DFT results

We ran r2SCAN+rVV10 on amorphous Al75Mg25 oxynitride with 10% N (remark: a learned potential made the glass) and found that its vibrational entropy at room temperature is 1.65 k_B per atom and its ZPVE is 87.7 meV atom⁻¹.